crystal	symmetry	theory	calculated bandgap energy [eV]
triclinic MoW2FeS4	P-1	hybrid DFT (HSE06)	0.73